- K3Tl3MnBr8 in #166: r2SCAN+U+rVV10 electron effective mass in the ab plane 1.1 m_e, m_e*[001] 0.85 m_e
- Ba2SnO2Se2 in #139: r2SCAN Ba 5p PDOS per atom integrated over occupied states 5.9, occupied Ba 5p band center relative to the valence band maximum -11.52 eV, Sn 5s PDOS per atom integrated over occupied states 1.0, occupied Sn 5s band center relative to the valence band maximum -6.86 eV, Sn 5p PDOS per atom integrated over occupied states 1.2, occupied Sn 5p band center relative to the valence band maximum -3.77 eV